| compound | symmetry | system | theory | remark | result | experimental value |
|---|---|---|---|---|---|---|
| In5Ga2As7 | I-4m2 | - | r²SCAN+D3(BJ) | - | formation energy from the elements -0.37 eV per atom | - |
| TaSn | No. 216 | - | LAK | - | formation energy from the elements 1.61 eV per atom | - |
| ScHfAl2 | No. 65 | - | r2SCAN | - | ε″ (interband, 0.5 eV) 55; ε″ (interband, 0.75 eV) 36; ε″ (interband, 1 eV) 29; ε″ (interband, 1.25 eV) 24; ε″ (interband, 1.5 eV) 21; ε″ (interband, 2 eV) 18 | - |
| V12Al3C8 | No. 193 | dilute-limit Cu incorporation | r2SCAN | it replaces Al; with a chemical potential of -0.76 eV for the replaced atom | solution energy referenced to the solute's elemental chemical potential 0.26 eV | - |
| La2Au2Al | C2/m | - | r2SCAN | - | Al 3p orbital occupancy per atom 2.3; Al 3p-band center vs. EF (occupied states) -2.55 eV | - |
| Cu2FeInSe4 | No. 121 | - | r2SCAN | - | stiffness matrix element C11 85.5 GPa; stiffness matrix element C12 58.4 GPa; stiffness matrix element C13 56.6 GPa; stiffness matrix element C33 84.2 GPa; stiffness matrix element C44 29.6 GPa; stiffness matrix element C66 31.7 GPa | - |
| layered lithium chromium oxide | No. 166 | - | r²SCAN+U+rVV10 | - | net magnetization 0.00 μ_B/atom | - |
| SrAg2InSn | Imm2 | - | r2SCAN | - | main component Vzz of the EFG tensor at Sr 2.53 ×10²¹ V/m²; asymmetry parameter of the electric field gradient at Sr 0.67; magnitude of the Sr quadrupole coupling constant 18.6 MHz; Sr NQR frequency ν_NQR (highest line) 2.99 MHz; main component Vzz of the EFG tensor at In -3.77 ×10²¹ V/m²; asymmetry parameter of the electric field gradient at In 0.22 | - |
| Ca4Cd3Pb | No. 139 | - | r²SCAN+rVV10 | - | volume 27.6 A^3/atom | - |
| indium niobate | No. 13 | - | optB88-vdW | - | elastic constant C33 271 GPa; elastic constant C44 67.0 GPa; elastic constant C66 56.0 GPa | - |
| ordered SnTe0.5S1.5 | No. 12 | S-on-Sn antisite defect, 4i position, fractional coordinates 0.25, 0, 0.5 | r²SCAN+rVV10 with HSE06 band edges | further charges may be stable | E(2+/0) - E_VBM 0.20 eV; E_CBM - E(2+/0) 0.85 eV | - |
| Mg2CdTe3 | No. 9 | - | r²SCAN+rVV10 | - | average vibrational frequency of the magnesium atoms 228 cm^-1; average vibrational frequency of the cadmium atoms 94 cm^-1; average vibrational frequency of the tellurium atoms 98 cm^-1 | - |
| strontium carbonate | No. 160 | +2% uniaxial deformation along [1-100] | LDA | - | relative permittivity εr (electronic contribution, averaged over directions) 2.898; direction-averaged n(0) 1.702 | unstrained SrCO3 (Pnma): refractive index = 1.61 (at 589 nm) |
| Ag(AsF6)2 | No. 2 | - | r²SCAN+rVV10 | - | incompressibility 24 GPa | - |
| Bi3SbSe3Te3 | No. 160 | - | r²SCAN+D3(BJ) | - | calculated bandgap 0.51 eV | - |
| Gd2Sc2Si2C | No. 139 | - | r2SCAN | - | formation energy from the elements -0.84 eV per atom | - |